Calculated properties

* Ba2AuAs (R-3m, no. 166): r2SCAN meta-GGA E_f -1.10 eV atom⁻¹
* ordered Si0.5Ge0.5 (Imm2, no. 44): PET-OMAD-S (machine-learned potential) Hill shear modulus 36.13 GPa, Hill-averaged Young's modulus 92.67 GPa, Voigt-Reuss-Hill Poisson ratio ν_VRH 0.282, empirically estimated Vickers hardness 5.456 GPa, longitudinal wave speed cL in a polycrystal 5.654 km/s, transverse wave speed cT in a polycrystalline solid 3.114 km/s
* AgCu2Al (P-6m2, no. 187): r2SCAN meta-GGA density of states N(E) averaged over approximately EF ± 0.2 eV 0.347 states/eV per atom, average band velocity magnitude at EF 9.540 10⁵ m/s, orientationally averaged unscreened plasma frequency 8.225 eV, Drude plasma frequency for light polarized in the basal plane 8.474 eV, c-axis Drude plasma frequency 7.704 eV, bulk resistivity × MFP, directional mean 8.102 10⁻¹⁶ Ω m²
* Ti3Rh2In3 (P-62m, no. 189): r2SCAN meta-GGA V/N 17.6 Å^3/atom
* TiSb2S5 (C2/m): vdW-DF-cx calculated density 3.94 g/cm^3, energy above the convex hull of competing phases 84 meV per atom, D(EF) 0.10 per eV per atom
* B3 BeTe, +2% [111] uniaxial strain: RPBE+D3 directionally averaged hole effective mass (harmonic mean) 0.276 m₀
* half-Heusler LiZnP, -2.25% [111] uniaxial strain: GGA-PBEsol E_strained − E_unstrained 3.682 meV per atom, uniaxial stress (tension positive) -3.292 GPa
* TlF (Pbcm, no. 57): DD-RSH-CAM with spin-orbit coupling offset of the lowest direct gap above the band gap calculated with DD-RSH-CAM 0.52 eV
* RhTeCl (P63/mmc): r²SCAN, of the electrons alone, at long wavelengths optical index n 3.002, double refraction 1.163
* HAlO2 (Pmn21, no. 31), +3% (001) biaxial strain: GW (G0W0@PBE) theoretical smallest valence-to-conduction band gap at the same k-point 8.091 eV
* Zr2TlGe2Te2 (I4/mmm, no. 139): r2SCAN meta-GGA calculated density 7.69 g/cm^3, energy above the convex hull of competing phases 15 meV per atom, cohesive energy 4.44 eV atom⁻¹, D(EF) 0.34 per eV per atom
* CsNbMo2S6 (Amm2, no. 38): r²SCAN+rVV10 B0 34 GPa
* VMoO5(OH) (P1, no. 1): r2SCAN meta-GGA calculated density 3.95 g/cm^3, energy above the convex hull of competing phases 32 meV per atom, cohesive energy 5.32 eV atom⁻¹
* Li2SnTeO6 (R3): r²SCAN, averaged at 300 K direction-averaged hole mass 4.02 m₀
* MgI2 (Fd-3m, no. 227): G0W0@r²SCAN, before the exciton theoretical G₀W₀ quasiparticle gap (excitonic effects neglected) 5.46 eV
* CsInBiSb (C2/m): r²SCAN+rVV10 calculated density 6.13 g/cm^3, energy above the convex hull of competing phases -9 meV per atom, cohesive energy 2.63 eV atom⁻¹
* Ba2SrPb2O7 (Cc, no. 9): r2SCAN meta-GGA theoretical band gap 0.99 eV
* Mg2BeN2 (P21/c, no. 14): r2SCAN meta-GGA V/N 10.5 Å^3/atom
* PbYb2Cl6 (P21/m, no. 11): r2SCAN meta-GGA E_f -2.19 eV atom⁻¹
* EuTe2 (I4/mmm, no. 139): r²SCAN+rVV10 calculated density 7.25 g/cm^3, energy above the convex hull of competing phases 12 meV per atom, cohesive energy 3.80 eV atom⁻¹, D(EF) 0.97 per eV per atom
* CaSb2 (P21/m, no. 11), point defect V_Ca⁰, 24 atoms/cell: GGA-PBEsol mean radial displacement of the defect's first coordination shell (positive outward) -0.083 Å, maximum change in position of a host atom 0.297 Å
* LaThAu2 (Amm2, no. 38), (001) surface plane: r2SCAN meta-GGA surface energy σ 0.88 J/m2
* TlBaI3 (P4/nmm, no. 129): r²SCAN+rVV10 lowest optic-mode frequency ω_opt,min 24 cm^-1, highest vibrational frequency 116 cm^-1
* Co2AsO6 (Pnn2, no. 34): r²SCAN+U E(lowest non-FM order) − E(FM) 1 meV per magnetic atom